Simulation summary

## SrMg6Si2 (P4/mmm)
r²SCAN results
R at λ = 450 nm: 67 %
R at λ = 550 nm: 69 %
R at λ = 633 nm: 64 %
R at λ = 650 nm: 63 %

## Au4Sb2Te3 (C2/m)
r2SCAN+rVV10 results
R at λ = 450 nm: 77 %
R at λ = 550 nm: 79 %
R at λ = 633 nm: 80 %
R at λ = 650 nm: 80 %

## cubic Cu<sub>4</sub>AgSn (F-43m)
r²SCAN results
R at λ = 450 nm: 62 %
R at λ = 550 nm: 64 %
R at λ = 633 nm: 70 %
R at λ = 650 nm: 68 %

## Rb2PdI6 (Fm-3m)
r2SCAN+rVV10 results
R at λ = 450 nm: 16 %
R at λ = 550 nm: 6 %
R at λ = 633 nm: 30 %
R at λ = 650 nm: 35 %